compound, space group, case, functional, remark, result
Ba₂N₈Si₅, "Pmn2₁, orthorhombic", at 600 K, r²SCAN, -, lattice thermal conductivity 5.1 W m-1 K-1; monoisotopic lattice thermal conductivity 5.2 W m-1 K-1; lattice thermal conductivity at a grain size of 100 nm 3.7 W m-1 K-1; phonon thermal diffusivity Dph 1.8 mm²/s; isochoric volumetric heat capacity 2.82 MJ/(m³ K); heat-capacity-weighted phonon–phonon linewidth in per cent of frequency 1.5
La₂NiZn₅, "Cmcm, orthorhombic", -, r²SCAN, -, Zn 3d orbital occupancy per atom 10; centroid of the occupied Zn 3d PDOS (EF = 0) -7.35 eV
AlFe₂La, "Pmma, orthorhombic", -, r2SCAN + SOC, -, m_orb(La) for M ∥ c -0.002 μ_B
ordered AlAs₀.₇₅Sb₀.₂₅, "P-4m2, tetragonal", -, PET-OMAD-S (machine-learned potential), -, B0 61 GPa
wurtsalt N₂ZnZr, -, -, Boltzmann equation in the hybrid HSE06, -, "fractional contribution of the wave-like channel to κph at T = 300 K (BTE, HSE06 force constants) 2.48 %; κL,max/κL,min at 300 K (HSE06, BTE) 1.06; smallest eigenvalue of the HSE06 κl tensor at 300 K 8.90 W m-1 K-1; HSE06 mean relative line width of the phonon modes at 300 K from the Peierls-Boltzmann equation 2.99 %; average lattice thermal conductivity at 300 K from the Boltzmann transport equation (HSE06) 9.25 W m-1 K-1"
Na3Ag2Br5, I4/mmm, -, r2SCAN + SOC, -, r2SCAN band gap with spin-orbit coupling 1.96 eV
C₄H₁₂F₂Ga₂N₂O₈P₂, "P-1, triclinic", holes, r2SCAN + SOC, "The holes are so heavy that they may hop rather than move in bands, which the calculation assumes", Seebeck coefficient S at T = 600 K and doping concentration 1e+18 cm⁻³ 807 uV/K; Seebeck coefficient S at T = 600 K and doping concentration 1e+19 cm⁻³ 608 uV/K; Seebeck coefficient S at T = 600 K and doping concentration 1e+20 cm⁻³ 410 uV/K; Seebeck coefficient S at T = 600 K and doping concentration 1e+21 cm⁻³ 210 uV/K
FFeN₇₀W₄, "P1, triclinic", -, r2SCAN+rVV10, -, shear modulus G 6 GPa; elastic modulus (E) 16 GPa